Calculated properties

formula	space group	system	method	remark	result
Pm$\bar{3}$m BaZrO$_3$(100) with an I4/mmm Ba$_2$ZrO$_4$(001) overlayer	-	-	r2SCAN+rVV10	-	work of separation 2.78 J/m²; shortest distance across 2.09 Å; interface dipole -1.58 eV
Ga5Ge3	P6/mmm	-	r2SCAN	-	formation energy 0.21 eV/atom
InSb$_2$Se	C2/m, No. 12	n-type conduction	r2SCAN + spin-orbit coupling	The undoped crystal's own electrons and holes change the coefficient by 10 μV/K or more up to 10¹⁹ per cm³ at 300 K, up to 10²⁰ at 600 K and up to 10²⁰ at 900 K, and the second set's often at heavier doping and lower temperature too. Those values, of which some even have their sign reversed, hang on the overlap, and on giving electrons and holes the same relaxation time. r2SCAN can close a real gap. HSE06 gives these bands a gap of 0.17 eV	Seebeck coefficient at 900 K (doping 1e+18 per cm³) 15 μV/K; Seebeck coefficient at 900 K (doping 1e+20 per cm³) -90 μV/K; Seebeck coefficient at 900 K (doping 1e+21 per cm³) -96 μV/K
ordered Rb$_{1.5}$Na$_{0.5}$TeO$_3$	P$\bar{3}$m1, No. 164	-	r2SCAN	-	electron mass (in the ab plane) 0.93 m_e; electron mass (along c) 1.7 m_e
TiNbGaAl	Pmmm, No. 47	-	PBEsol	-	lowest optical phonon at the zone centre (negative if imaginary) 169.1 cm⁻¹
K3CmF8	I4/mmm	-	r2SCAN	-	sizes of spin moments (with spin-orbit coupling, Cm) 4.74 μB; net spin moment (with spin-orbit coupling) 4.82 μB per formula unit
V$_4$SiSe$_4$S$_4$	F$\bar{4}$3m, No. 216	(210) slab, terminated by Se (out of VSe) over S (out of SeS$_2$), V, SeS (out of SeS$_2$), V (out of VSe) and Si, from the bulk band edges	HSE06	-	surface electron affinity 4.47 eV
Y$_3$Al$_5$	Cmcm, No. 63	-	r2SCAN	-	nearest neighbours (Al–Al) 2.70 Å; nearest neighbours (Y–Al) 2.98 Å